{"compound": "Cu2Mg2Hg3CdGa2Te10", "space_group": "C2", "method": "HSE06 hybrid DFT", "calculated band-gap energy [eV]": 1.1}
{"compound": "Br5 Li1 Np1 Tl1", "space_group": "C2/c, #15", "method": "r2SCAN+rVV10", "calculated band-gap energy [eV]": 1.8}
{"compound": "ordered PdSe1.5S0.5", "space_group": "C2/m, #12", "method": "HSE06 hybrid DFT", "calculated band-gap energy [eV]": 0.0}
{"compound": "Bi1 Cl4 Te2", "space_group": "P-1, #2", "method": "evGW0@PBEsol", "calculated band-gap energy [eV]": 2.5}
{"compound": "LaPtIn3", "space_group": "Fmm2", "method": "HSEsol", "calculated band-gap energy [eV]": 0.0}
{"compound": "La4 N2 O1", "space_group": "R-3m, #166", "method": "DFT (PBEsol)", "calculated band-gap energy [eV]": 0.0}
{"compound": "Ga1 Pd1 Ru1 Zn1 (110) surface", "space_group": "F-43m, #216", "system": "8.5 Å slab", "method": "HSE06 hybrid DFT", "calculated band-gap energy [eV]": 0.0}
{"compound": "Al4 Ir1 Rh3", "space_group": "P4/mmm, #123", "system": "at 10 GPa", "method": "TM", "calculated band-gap energy [eV]": 0.0}
{"compound": "Chevrel-phase KMo6S8", "method": "r2SCAN meta-GGA", "calculated band-gap energy [eV]": 0.0, "measured": "band gap = 0 eV (Chevrel, a metal, no gap)"}
{"compound": "Au1 In4 Rh1 (101) surface", "space_group": "P4/mmm, #123", "system": "3.7 Å slab", "method": "BEEF-vdW", "calculated band-gap energy [eV]": 0.0}
{"compound": "PtSnS", "space_group": "P213", "method": "HSE06 hybrid DFT", "calculated band-gap energy [eV]": 1.1}
{"compound": "Br1 C3 Cl1 Te3", "space_group": "P21/c, #14", "system": "at 4 GPa", "method": "rVV10", "calculated band-gap energy [eV]": 0.5}
{"compound": "TiCuB", "space_group": "Cmcm", "system": "-2.25% biaxial strain in the (001) plane, other dimensions held", "method": "r2SCAN meta-GGA", "calculated band-gap energy [eV]": 0.0}
{"compound": "B1 H5 Rb2", "space_group": "Imm2, #44", "method": "HSE06 hybrid DFT", "calculated band-gap energy [eV]": 4.8}
{"compound": "Al2 As4 B1 Ga1", "space_group": "R3m, #160", "method": "PBEsol+D3(BJ)", "calculated band-gap energy [eV]": 0.2}
{"compound": "Tl2CeAs2O6", "space_group": "C2/m", "method": "HSE06 hybrid DFT", "calculated band-gap energy [eV]": 2.0}
{"compound": "Fe1 Mn1 O3", "space_group": "P21/m, #11", "system": "at 4 GPa", "method": "DFT-LDA", "calculated band-gap energy [eV]": 0.0}
{"compound": "Ce4PaS10", "space_group": "I4/m", "method": "r2SCAN meta-GGA", "calculated band-gap energy [eV]": 0.0}
{"compound": "Fe3 Os1 Ta4", "space_group": "P4/mmm, #123", "method": "PBEsol+DMFT", "calculated band-gap energy [eV]": 0.0}
{"compound": "Al1 In1 Pd2 Pt2 Ti2", "space_group": "P-4m2, #115", "method": "r2SCAN meta-GGA", "calculated band-gap energy [eV]": 0.0}
{"compound": "perovskite EuTiO3", "space_group": "Pm-3m, #221", "method": "r2SCAN+rVV10", "calculated band-gap energy [eV]": 0.0}
{"compound": "Ag6 Ga1 Zn1", "space_group": "P-6m2, #187", "system": "at 9 GPa", "method": "BLYP", "calculated band-gap energy [eV]": 0.0}
{"compound": "Na2Lu2B2TeO10", "space_group": "P21/c", "method": "r2SCAN+rVV10", "calculated band-gap energy [eV]": 3.8}
{"compound": "As1 Cu1 In2 S2", "space_group": "Cm, #8", "method": "HSE06 hybrid DFT", "calculated band-gap energy [eV]": 0.8}